At the r²SCAN+U level, Fe1 O3 S1 (R3̄) shows a dE_g/dP of 8.3 meV/GPa, a theoretical ∂E_g/∂(ln V) of -0.64 eV, a volume scaling exponent of the magnetic moment of 0.03 and an incompressibility K of 76.6 GPa.
According to r²SCAN+rVV10, Sr2 Te4 Zr1 (Pbam) has a dE_g/dP of -72.0 meV/GPa, a theoretical ∂E_g/∂(ln V) of 2.72 eV, a theoretical derivative of the smallest direct gap with respect to ln V of 2.72 eV and an incompressibility K of 37.7 GPa.
At the r²SCAN+rVV10 level, Ag1 In1 Se1 Te1 (I2₁2₁2₁) shows a dE_g/dP of 32.9 meV/GPa, a theoretical ∂E_g/∂(ln V) of -1.58 eV, a theoretical derivative of the smallest direct gap with respect to ln V of -1.58 eV and an incompressibility K of 48.1 GPa.
According to r²SCAN+U, Fe7 O18 Ti5 (P1) has a dE_g/dP of -11.9 meV/GPa, a theoretical ∂E_g/∂(ln V) of 2.23 eV, a theoretical derivative of the smallest direct gap with respect to ln V of 2.28 eV, a volume scaling exponent of the magnetic moment of 0.05 and an incompressibility K of 187 GPa.